First-principles data

ZrNb2C3 in P-3m1; r2SCAN; r2SCAN electron-phonon resistivity at 300 K in the lowest-resistivity direction 28.21 μΩ-cm; resistivity anisotropy ρ$_{max}$/ρ$_{min}$ (r2SCAN) 1.04; electrical resistivity due to phonon scattering at 77 K, calculated with Ziman's formula and the r2SCAN functional 3.09 μΩ-cm; temperature coefficient of resistivity (TCR) due to electron-phonon scattering at 300 K, calculated with r2SCAN 0.426 % per K; τ$_{Drude}$ (300 K, r2SCAN) 5.9 fs; intraband plasma energy at the r2SCAN level 5.40 eV
samarium osmium boride SmOs$_4$B$_4$ in P4$_2$/n, No. 86; r2SCAN; r2SCAN electron-phonon resistivity at 300 K in the lowest-resistivity direction 219.55 μΩ-cm
Hf2Zn in I4/mmm; r2SCAN; r2SCAN electron-phonon resistivity at 300 K in the lowest-resistivity direction 26.26 μΩ-cm
L12 ScAl3 in Pm-3m; r2SCAN; r2SCAN electron-phonon resistivity at 300 K in the lowest-resistivity direction 6.24 μΩ-cm; resistivity anisotropy ρ$_{max}$/ρ$_{min}$ (r2SCAN) 1.00; electrical resistivity due to phonon scattering at 77 K, calculated with Ziman's formula and the r2SCAN functional 0.45 μΩ-cm; temperature coefficient of resistivity (TCR) due to electron-phonon scattering at 300 K, calculated with r2SCAN 0.412 % per K; τ$_{Drude}$ (300 K, r2SCAN) 22.3 fs; intraband plasma energy at the r2SCAN level 5.93 eV